Calculations on MgTe in F$\bar{4}$3m with MACE-MPA-0 (machine-learned potential) yield a unit cell volume (8 atoms) of 273.2 Å³.
With PET-OMAD-S (machine-learned potential), we obtain for Ta2CuAl in I4/mmm a cell volume V (8 atoms) of 123.5 Å³ and a volume per atom of 15.44 Å³.
Calculations on MgNiTe4 in P21/c with SevenNet-0 (machine-learned potential) yield a volume of the conventional unit cell (Z = 2) of 305.2 Å³.
With DFT (r2SCAN), we obtain for Rh$_{6}$In$_{3}$Sn$_{2}$B$_{2}$ in P$\bar{6}$2m a cell volume of 209.8 Å³ and a number of formula units Z of 1.
Calculations on AgAlSTe in I2$_{1}$2$_{1}$2$_{1}$ with hybrid DFT (HSE06) (remark: doubtful: two programs disagree under PBEsol) yield a unit-cell volume (16 atoms) of 413.4 Å³.
With DFT-PBEsol, we obtain for rock-salt GeSe in Fm$\bar{3}$m a volume of the conventional unit cell of 179.4 Å³ and a number of formula units Z of 4.
Calculations on Ba$_{2}$MgO$_{3}$ in Immm with WC yield a unit cell volume (12 atoms) of 204.6 Å³.
With rSCAN, we obtain for In$_{2}$GaYN$_{4}$ in Pm a volume of the unit cell of 120.0 Å³, a number of atoms in the cell of 8 and a volume per atom of 15.00 Å³.
With r2SCAN+rVV10, we obtain for BiCuSCl2 in Cmcm a unit cell volume (20 atoms) of 427.2 Å³.
With DFT (r2SCAN), we obtain for CuInAl$_{3}$GaO$_{8}$ in R3m a conventional cell volume (hexagonal axes) of 425.5 Å³ and a number of formula units Z of 3.
Calculations on Al$_{2}$FeCo$_{3}$ in P$\bar{3}$m1 with DFT-PBEsol yield a unit-cell volume (Z = 1) of 66.93 Å³ and a volume per atom of 11.15 Å³.
Calculations on Ca$_{2}$OS in R$\bar{3}$m with DFT (LDA) yield a unit-cell volume (hexagonal axes, Z = 3) of 204.3 Å³.